Crystal; Space group; Method; Remark; Result
H4S3O6Cl6; C2; r2SCAN+D4; -; magnetic moment per formula unit 0.00 μB
Ga₇AlP₈; F4̄3m; r2SCAN; -; net moment per formula unit 0.00 μB
L10 PdNi; P4/mmm; r2SCAN; -; total magnetic moment 1.20 μB/formula unit
KNa₂GdBr₆; P2₁; r2SCAN+rVV10; the magnetic order is undecided; magnetic moment per formula unit 7.0 μB
Mn7Zn5B3; Pmma; PBE; another spin order may be lower; net magnetic moment per formula unit 15.01 μB
MnSiTe₂; Pmn2₁; r2SCAN+rVV10; -; total magnetic moment per formula unit 0.00 μB
ZrCu₄Cd; F4̄3m; PBE; -; magnetic moment 0.00 μB/formula unit
Co₄Ni₅Al; Cmmm; r2SCAN; -; net magnetic moment per formula unit 9.91 μB
RuCoNi; C2/m; LDA; another spin order may be lower; total magnetic moment 1.38 μB per formula unit
SnSb₂Te; R3m; r2SCAN+rVV10; -; total magnetic moment per formula unit 0.00 μB
FeCoPtNi; Pmmm; PBEsol; -; total spin moment 5.66 μB per formula unit
TiBiSc₂O₆; R3; revPBE; another spin order may be lower; total magnetic moment per formula unit 0.76 μB
Mn₂Al₂HfON₄; R3̄m; r2SCAN; -; net magnetic moment 0.00 μB/formula unit
Mg₂Ga₂Se₂S₃; P3̄m1; r2SCAN+rVV10; -; net magnetic moment per formula unit 0.00 μB
AlW3O8; P-1; r2SCAN+U; -; magnetic moment 0.00 μB per formula unit
Ba₂CaAl₃Ge₃; P3̄1m; r2SCAN; -; total magnetic moment 0.00 μB per formula unit